Computed values

## Gd4O4Se4Ti (space group C2/m)
r2SCAN meta-GGA results
bandgap pressure coefficient α_P: 10.8 meV/GPa
calculated band gap volume deformation potential: -0.83 eV
fractional change in magnetic moment per fractional change in volume: 0.01
bulk modulus: 77.2 GPa

## intermetallic La7Bi (space group Fm-3m)
r2SCAN meta-GGA results
C_abs/V of a small sphere in water (400–700 nm): 18 μm²/μm³
C_abs/V of a small sphere in water (700–1350 nm): 3.1 μm²/μm³

## calcium gold arsenide (CaAuAs) (space group P6_3/mmc)
r2SCAN meta-GGA results
C11: 158 GPa
C12: 89.1 GPa
C13: 26.2 GPa
C33: 84.0 GPa
C44: 24.2 GPa

## calcium lanthanum silver selenide (Ca2LaAgSe4) (space group P2/m), hole transport
HSE06 + SOC results
thermopower S with 1e+18 carriers/cm³ at 300 K: 575 μV K⁻¹
thermopower S with 1e+19 carriers/cm³ at 300 K: 379 μV K⁻¹
thermopower S with 1e+20 carriers/cm³ at 300 K: 202 μV K⁻¹
thermopower S with 1e+21 carriers/cm³ at 300 K: 100 μV K⁻¹

## Sc5As4Se (space group Immm)
r2SCAN meta-GGA results
bulk modulus B: 91 GPa

## C15 Co2Nb (space group Fd-3m), (211)-oriented surface
r2SCAN meta-GGA results
γ_surf: 2.78 J/m²

## intermetallic Mg4RhCu (space group I422)
PET-OMat-S (machine-learned potential) results
V/N: 18.3 Å³/atom

## intermetallic Ca2NiPt4Ga3 (space group P-4m2)
r2SCAN meta-GGA results
bulk modulus: 122 GPa

## CaFe2PSi (space group I4mm)
r2SCAN meta-GGA results
E_form: -0.58 eV atom⁻¹

## barium copper indium sulfide (BaCu2InS4) (space group I-42m)
r2SCAN meta-GGA results
mean atoms-in-molecules (AIM) basin volume for Ba: 24.9 Å3
mean atoms-in-molecules (AIM) basin volume for Cu: 15.9 Å3
mean atoms-in-molecules (AIM) basin volume for In: 17.6 Å3
mean atoms-in-molecules (AIM) basin volume for S: 26.1 Å3

## Ge5NbSiTi2 (space group C2), at 8 GPa
HSE03 results
V/N: 14.7 Å³/atom

## LaTa3O9 (space group Pnma), interstitial O
HSE06 hybrid DFT results
(2+/+) thermodynamic transition level above the valence band edge: 0.09 eV
(2+/+) thermodynamic transition level below the conduction band edge: 4.20 eV
(+/0) thermodynamic transition level above the valence band edge: 1.01 eV
(+/0) thermodynamic transition level below the conduction band edge: 3.28 eV
(0/2-) thermodynamic transition level above the valence band edge: 1.66 eV
(0/2-) thermodynamic transition level below the conduction band edge: 2.64 eV

## KS4SiY (space group P2_1), hole transport
r²SCAN + SOC results
thermopower S with 1e+18 carriers/cm³ at 300 K: 659 μV K⁻¹
thermopower S with 1e+19 carriers/cm³ at 300 K: 461 μV K⁻¹
thermopower S with 1e+20 carriers/cm³ at 300 K: 267 μV K⁻¹
thermopower S with 1e+21 carriers/cm³ at 300 K: 88 μV K⁻¹

## intermetallic Mg2PtCu (space group Fm-3m)
DFT (PBEsol) results
lowest zone-center optical phonon frequency (negative if imaginary): 96.50 cm⁻¹
λ: 0.315
electron mean free path λ (300 K): 16.53 nm

## AlB2-type B2Ta, dilute Sr atom occupying a Ta lattice site (Sr_Ta)
r2SCAN meta-GGA results
remark: with a chemical potential of -1.32 eV for the replaced atom
solution enthalpy referenced to the pure solute element: 1.81 eV

## Sn5O6 (space group P21/c), electrons
HSE06 + SOC results
thermopower S with 1e+18 carriers/cm³ at 600 K: -596 μV K⁻¹
thermopower S with 1e+19 carriers/cm³ at 600 K: -398 μV K⁻¹
thermopower S with 1e+20 carriers/cm³ at 600 K: -208 μV K⁻¹
thermopower S with 1e+21 carriers/cm³ at 600 K: -67 μV K⁻¹

## intermetallic Sr2LaPt9 (space group R-3m)
r2SCAN meta-GGA results
bulk modulus B: 158 GPa

## Cu5Ge2Se7 (space group C2), (111) surface
r2SCAN meta-GGA results
γ_surf: 0.48 J/m²

## AlO6ScTe (space group P-31c), at 300 K
r2SCAN meta-GGA results
lattice thermal conductivity (κ_l) along [100]: 14 W/m-K
phonon thermal conductivity along b: 14 W/m-K
c-axis lattice thermal conductivity: 11 W/m-K

## manganese tin selenide (Mn2SnSe4) (space group Pnma)
r²SCAN+rVV10 results
splitting between the top valence band and the next same-spin band: 0.18 eV

## Hf3MnRh2 (space group P4/mmm)
r2SCAN meta-GGA results
N_5d(E_F) of Hf in states/(eV·Hf atom): 0.41
N_3d(E_F) of Mn in states/(eV·Mn atom): 0.23
N_4d(E_F) of Rh in states/(eV·Rh atom): 0.43

## LaMgPd4Sn2 (space group R-3m)
r2SCAN meta-GGA results
absolute value of the nuclear quadrupole coupling constant of magnesium: 1.08 MHz
highest zero-field quadrupole resonance frequency of the Mg nuclei: 0.325 MHz
zz component of the Sn electric-field-gradient tensor in its principal axis system: 3.72 ×10²¹ V/m²
tin electric field gradient (EFG) asymmetry parameter: 0.00

## copper gold sulfide (Cu3AuS2) (space group P1), CB electrons
r²SCAN + SOC results
remark: The undoped crystal's own electrons and holes change the coefficient by 10 μV/K or more up to 10¹⁸ per cm³ at 600 K and up to 10¹⁹ at 900 K, and the second set's often at heavier doping and lower temperature too. Those values hang on the gap, and on giving electrons and holes the same relaxation time. r2SCAN usually makes a gap too narrow. HSE06 gives these bands a gap of 1.12 eV
thermopower S with 1e+18 carriers/cm³ at 300 K: -447 μV K⁻¹
thermopower S with 1e+19 carriers/cm³ at 300 K: -253 μV K⁻¹
thermopower S with 1e+20 carriers/cm³ at 300 K: -104 μV K⁻¹
thermopower S with 1e+21 carriers/cm³ at 300 K: -27 μV K⁻¹

## alpha-Al2O3 (space group R-3c), La on Al's site next to Si on Al's site
PBE0 results
binding energy E_b ((La_Al–Si_Al)[3+] formed from La_Al[2+] + Si_Al[+], energy cost of separating the pair): -0.36 eV
binding energy E_b ((La_Al–Si_Al)[2+] formed from La_Al[+] + Si_Al[+], energy cost of separating the pair): -0.08 eV
binding energy E_b ((La_Al–Si_Al)[+] formed from La_Al[0] + Si_Al[+], energy cost of separating the pair): 0.23 eV
binding energy E_b ((La_Al–Si_Al)[-] formed from La_Al[0] + Si_Al[-], energy cost of separating the pair): 0.50 eV

## BiO8Si2Zr (space group I-4m2)
r2SCAN meta-GGA results
Bi 6s orbital occupancy per atom: 1.5
normalized first moment of the occupied Bi 6s projected density of states about E_F: -8.34 eV
Bi 6p orbital occupancy per atom: 1.1
normalized first moment of the occupied Bi 6p projected density of states about E_F: -5.38 eV
Zr 4d orbital occupancy per atom: 1.7
normalized first moment of the occupied Zr 4d projected density of states about E_F: -4.40 eV

## silver copper tantalum selenide (AgCu2TaSe4) (space group P-42m), temperature: 300
derived from AMSET without the carriers' screening of phonons (r²SCAN's bands fitted to HSE06's, with spin-orbit coupling), and from the phonons' Boltzmann equation (r²SCAN) results
figure of merit zT at 600 K and optimal hole doping, with κ_l scaled from its 300 K value: 0.59

## 3C-CSi, Cl atom occupying a C lattice site (Cl_C), in the growth that favours it most
r²SCAN with HSE06 band edges results
remark: further charges may be stable
formation energy with the Fermi level at midgap: 4.54 eV

## Ba2Cr7Ga2O22Sn2Zn2 (space group P-3m1), at 600 K
r²SCAN+U results
cubic anharmonicity of the forces at classical thermal amplitudes as a percentage of the harmonic term: 22
percentage share of four-phonon interactions in the scattering of heat-conducting phonons: 11
Wigner coherence term as a percentage of total κ_L: 19

## Cmcm HfGe2(010)/Pm-3m CoAl(100) interface
r²SCAN+rVV10 results
work per unit area to separate the interface into two free surfaces: 4.81 J/m²
shortest film–substrate distance: 2.28 Å
contact potential difference: -0.47 eV

## CNaNpO5 (space group Pmn2_1), (110)-oriented surface, terminated by Na over O
r2SCAN meta-GGA results
γ_surf: 0.59 J/m²

## B2GeMgO6 (space group R-3)
r2SCAN meta-GGA results
E_form: -2.48 eV atom⁻¹

## Pa-3 PdSb2(100) on Fm-3m LaSe(100)
r²SCAN+rVV10 results
work per unit area to separate the interface into two free surfaces: 1.49 J/m²
shortest film–substrate distance: 2.80 Å
contact potential difference: 2.31 eV